{"compound": "Cs3Mn2Br8", "space_group": "R-3m", "method": "r2SCAN+U+rVV10", "spin polarisation of current [%]": 100}
{"compound": "ordered CuSn0.5Si0.5P2", "space_group": "Fmm2", "method": "PET-OMAD-S (machine-learned potential)", "volume [Å³/atom]": 19.0}
{"compound": "PuNaGe2Br8", "space_group": "P2/m", "method": "DFT-HSE06", "calculated band gap [eV]": 2.72}
{"compound": "melilite-type CuBa2Ge2O7", "method": "DFT-r2SCAN", "field gradient Vzz (Ba) [×10²¹ V/m²]": -13.3, "field gradient's asymmetry (Ba)": 0.25, "quadrupole coupling size (Ba) [MHz]": 75.9, "highest NQR line (Ba) [MHz]": 38.4, "field gradient Vzz (Cu) [×10²¹ V/m²]": -17.7, "field gradient's asymmetry (Cu)": 0.00}
{"compound": "Y2CaSi3O10", "space_group": "P-1", "method": "DFT-r2SCAN", "energy above hull [meV/atom]": 2, "cohesive energy [eV/atom]": 6.73, "density [g/cm³]": 3.85}
{"compound": "Sc4AlC2Sb", "space_group": "P-6m2", "method": "DFT-r2SCAN", "field gradient Vzz (Sb) [×10²¹ V/m²]": -35.8, "field gradient's asymmetry (Sb)": 0.00, "quadrupole coupling size (Sb) [MHz]": 470, "highest NQR line (Sb) [MHz]": 141}
{"compound": "NdNi2As2", "space_group": "P4/nmm", "method": "DFT-r2SCAN", "absorption of a small sphere in water (400 to 700 nm) [μm²/μm³]": 17, "absorption of a small sphere in water (700 to 1350 nm) [μm²/μm³]": 7.0}
{"compound": "AgGaTe2(110)/CdZnTe2(112) [zincblende (110)] junction, lattice match 2", "method": "DFT-HSE06", "remark": "not checked against measurements", "valence offset (film less substrate) [eV]": 0.21, "conduction offset (film less substrate) [eV]": -0.26}
{"compound": "NbNa2F6", "space_group": "P42/mnm", "method": "DFT-r2SCAN", "field gradient Vzz (Na) [×10²¹ V/m²]": 0.78, "field gradient's asymmetry (Na)": 0.98, "quadrupole coupling size (Na) [MHz]": 1.97, "highest NQR line (Na) [MHz]": 1.13, "field gradient Vzz (Nb) [×10²¹ V/m²]": 12.0, "field gradient's asymmetry (Nb)": 0.45}
{"compound": "D019 Ir3Mo(0001) surface", "system": "8.7 Å thick film", "method": "DFT-HSE06", "remark": "doubtful: it includes the strain energy of another functional's geometry", "surface energy [J/m2]": 2.92}
{"compound": "VHf2S4Te2", "space_group": "C2/m", "method": "rVV10", "lattice constant a [Å]": 19.39, "lattice constant b [Å]": 3.572, "lattice constant c [Å]": 6.634, "density [g/cm³]": 5.758, "mean distance to the nearest neighbour [Å]": 2.577, "β of the conventional cell [°]": 96.44}
{"compound": "Al8Fe4Y(110) surface", "space_group": "I4/mmm", "method": "DFT-r2SCAN", "remark": "on the Fe side of (110)", "barrier to splitting gaseous H2O in r2SCAN [eV]": 0.00}
{"compound": "Y8Si3PTe4", "space_group": "R-3m", "method": "r2SCAN+rVV10", "resistivity times mean free path along worst axis [×10⁻¹⁶ Ω m²]": 52.2}
{"compound": "a-Zn20Sn20O60", "system": "hydrogen replacing oxygen, mean of the individual site values", "method": "DFT-r2SCAN", "remark": "the same calculation in HSE06 failed its lab check; a learned potential made the glass", "transition level above valence band (+1/-1) [eV]": 1.81}
{"compound": "RhMg2Sc", "space_group": "I4/mmm", "method": "DFT-r2SCAN", "energy of formation [eV/atom]": -0.49}
{"compound": "Pt10Bi7O24(100) surface", "space_group": "P1", "method": "DFT-r2SCAN", "surface energy [J/m2]": 0.69}
{"compound": "Ba2SiP3", "space_group": "Cmce", "method": "DFT-HSE06", "calculated band gap [eV]": 0.00}
{"compound": "C5H7N3O2", "space_group": "P-1", "method": "r2SCAN+rVV10 shifted to the HSE06 gap", "onset of direct absorption at 1 per μm [eV]": 5.31, "calculated onset above band gap [eV]": 0.13, "onset of direct absorption at 10 per μm [eV]": 5.45, "direct absorption at 589 nm [per μm]": 0.00, "efficiency of an ideal solar cell 0.5 μm thick by direct absorption [%]": 0.0}
{"compound": "TaCoAl5", "space_group": "P4/mmm", "method": "DFT-PBEsol", "bulk modulus [GPa]": 134}
{"compound": "ordered KTe0.5S1.5", "space_group": "P21/c", "method": "DFT-r2SCAN", "density [g/cm³]": 2.58, "energy above competing phases [meV/atom]": -74, "cohesive energy [eV/atom]": 3.03}
{"compound": "ordered FeSe1.5S0.5", "space_group": "Pm", "method": "r2SCAN+SOC", "valence spin splitting [meV]": 3, "conduction spin splitting [meV]": 0.00, "conduction spin splitting coefficient α [eV Å]": 0.05}
{"compound": "SbSCl", "space_group": "C2/m", "method": "rVV10", "lowest optical phonon at the zone centre (negative if imaginary) [cm⁻¹]": 43.73}
{"compound": "Ba3BO3Br3", "space_group": "P-1", "method": "r2SCAN+rVV10", "mean Bader charge (Ba) [e]": 1.59, "mean Bader charge (B) [e]": 2.38, "mean Bader charge (O) [e]": -1.59, "mean Bader charge (Br) [e]": -0.80}
{"compound": "ordered Sr0.25Ca0.75O", "space_group": "Pm-3m", "system": "lanthanum replacing strontium", "method": "r2SCAN with HSE06 band edges", "transition level above valence band (+1/0) [eV]": 5.00, "transition level below conduction band (+1/0) [eV]": 0.03}